Calculated properties

r²SCAN run on calcium platinum gold phosphide Ca₂PtAuP₂ (P6̄m2), +1.5% isotropic strain within the (001) plane finished: atomic volume = 20.8 A^3/atom
PBEsol run on lead cadmium tin telluride PbCdSn₂Te₄ (P2/m), under uniaxial strain of -2.4% in the [001] direction, other dimensions fixed finished: lowest zone-centre optic mode frequency (negative when imaginary) = 23.57 cm-1
HSE06+BSE run on strontium aluminum niobate (Sr₂AlNbO₆) (Fm3̄m) finished: E_b^exc of the direct-exciton ground state = 0.751 eV, BSE refractive index at 589 nm = 2.186
r2SCAN+rVV10 with HSE06 band edges run on Pbcn MgTe₂O₅(001) on Pn3̄m Cu₂O(110) finished: VBO (MgTe₂O₅ − Cu₂O) = -1.01 eV, CBO (MgTe₂O₅ − Cu₂O) = 0.314 eV
r2SCAN+D3(BJ) run on francium silver copper selenide FrAgCu₂Se₂ (C2/m), -2% isotropic strain within the (010) plane (remark: without LO-TO splitting) finished: top zone-centre optical mode = 331 cm-1
AMSET without the carriers' screening of phonons (r2SCAN's bands fitted to HSE06's, with spin-orbit coupling) run on lithium zirconium nitride LiZr₂N₃ (Cmcm) finished: polar optical phonon (POP) fraction of intrinsic hole scattering at 600 K = 92 %, best-to-worst-axis S²σ ratio at 600 K from AMSET, at the hole concentration that maximises the best-axis S²σ = 5.8, doping-optimised p-type AMSET power factor along the most favourable axis at 600 K = 22.5 μW/(cm K²), electrical conductivity σ computed with AMSET for 10¹⁹ cm⁻³ hole doping at 600 K = 53 S/cm, hole mobility at p = 10¹⁹ cm⁻³ and 600 K (AMSET) = 33 cm²/(V s)
r²SCAN run on NiCu (Cm) finished: calculated electronic band gap = 0.00 eV
r2SCAN+rVV10 run on Bi₂SO₅ (P1̄) finished: atomic volume = 13.8 A^3/atom
HSE06 run on TiMo2 (I4/mmm) finished: calculated electronic band gap = 0.00 eV
r²SCAN run on calcium aluminum germanide Ca₂Al₃Ge (Pmm2) finished: wavelength of the reflectance dip = 460 nm, R_min at the reflectivity dip = 40 %
MACE-MPA-0+D3(BJ) (machine-learned potential) run on InSbS₄ (P2/m), under uniaxial strain of -1.5% in the [010] direction, other dimensions fixed (remark: doubtful: it relaxed to a cell whose proportions differ from the given one's by over 8%; without LO-TO splitting) finished: top zone-centre optical mode = 311 cm-1
r²SCAN run on ZnZr₄GeC₂ (P6̄m2) finished: EFG tensor eigenvalue V_zz for Zn = -11.6 ×10²¹ V/m², (V_xx − V_yy)/V_zz at the Zn site = 0.00, absolute value of eQV_zz/h at the zinc nucleus = 34.3 MHz, highest ν_NQR(Zn) = 10.3 MHz, EFG tensor eigenvalue V_zz for Ge = -22.5 ×10²¹ V/m², (V_xx − V_yy)/V_zz at the Ge site = 0.00